| compound | symmetry | case | functional | result |
|---|---|---|---|---|
| tetragonal Sr2ZnN2 | No. 139 | - | PBEsol | lowest optical phonon at the zone centre (negative if imaginary) 110.1 cm⁻¹; mean lattice thermal conductivity at 300 K 6.555 W/(m K); lattice thermal conductivity across the c axis at 300 K 5.948 W/(m K); lattice thermal conductivity along the c axis at 300 K 7.769 W/(m K); mean lattice thermal conductivity at 300 K with a single isotope of each element 6.710 W/(m K) |
| RbSbF6 | R-3 | +2.4% biaxial strain in the (10-10) plane, other dimensions held | GW (G0W0 from PBEsol) | calculated smallest direct gap 9.498 eV |
| Mn2Ge | P63/mmc | - | r2SCAN | energy above competing phases 29 meV/atom; states at Fermi level 0.41 per eV per atom |
| orthorhombic NaAl2H7 | No. 74 | - | r2SCAN | volume 10.1 Å³/atom |